First-principles data

With HSE06, with r2SCAN's spin-orbit correction, we obtain for MgZnTe2 (space group P-4m2) (light: 520, lifetime: 1, gap: HSE06, bands: semilocal) a calculated energy gap of the cell's light-absorbing material of 2.21 eV.